Calculated properties

| compound | space group | functional | calculated band gap E$_g$ [eV] |
|---|---|---|---|
| baryte (barium sulfate) | - | PBE | 6.02 |
| C$_2$CuN$_2$Se$_2$ | C2/m | r²SCAN+D4 | 0.00 |
| YAlO$_3$ (yttrium orthoaluminate) | C2/c | r2SCAN | 5.97 |
| OsNaF$_6$ | R$\bar{3}$ | HSE06 | 3.57 |
| Pd$_2$Co$_2$AsP | P4mm | r2SCAN | 0.00 |
| NiScLaP$_2$ | P6$_3$mc | r2SCAN | 0.00 |
| β-K2SO4-type cesium selenate | - | HSE06 | 6.19 |
| KO$_8$ | I4mm | PBEsol | 0.00 |